First-principles data

HSE predicts that HgZnGe2P4 in I-42m, #121 has a net magnetic moment of 0.00 μB per atom. r²SCAN predicts that Cu15VMo8O32 in P1 (remark: the magnetic order is undecided) has a net magnetic moment of 0.04 μB per atom.